1. tetragonal rutile VO₂: PBEsol+DMFT electronic specific-heat coefficient γ 20.862 mJ/(mol K²)